SevenNet-l3i5 (machine-learned potential) gives Li4NbAu3O8 (C2/m) a unit cell volume (Z = 2) of 391.0 Å³ and a volume per atom of 12.22 Å³.

PET-MAD-S 1.6 (machine-learned potential) predicts that CaAuZn₂ (Cmcm, no. 63) has a cell volume (16 atoms) of 311.6 Å³ and a volume per atom of 19.47 Å³.

r²SCAN gives Ba₂La₂ZnW₂O₁₂ (R-3, no. 148) a volume of the unit cell (hexagonal axes) of 771.8 Å³ and a number of atoms in the cell of 57.

PBE gives MgPb₃ (Pm-3m, no. 221) a unit cell volume (Z = 1) of 117.3 Å³.

r²SCAN predicts that TiTaNi (Fmmm, no. 69) has a unit-cell volume (Z = 8) of 360.5 Å³.

r²SCAN predicts that Cu₄OF₅ (Pmn2₁, no. 31) has a unit cell volume of 231.2 Å³ and a number of formula units Z of 2.

GFN1-xTB (tight binding) predicts that CoNiSi4 (P4/mmm) has a unit-cell volume of 84.92 Å³ and a number of formula units Z of 1.

PBE predicts that ditungsten boride (Pbcn, no. 60) has a unit cell volume of 158.4 Å³ and a number of formula units Z of 4.

LDA predicts that In₃PSb₂ (P3m1, no. 156) has a unit cell volume (6 atoms) of 184.1 Å³.

PBEsol predicts that Ga₃BN₃P (P3m1, no. 156) has a cell volume V of 92.34 Å³ and a number of formula units Z of 1.

r²SCAN predicts that Hf₂Ti₃GeO₁₂ (P-1, no. 2) has a unit cell volume of 371.2 Å³ and a number of atoms in the cell of 36.

PET-OMat-S (machine-learned potential) predicts that TaNbMo₂C₂ (P3m1, no. 156) has a cell volume V of 79.99 Å³ and a number of formula units Z of 1.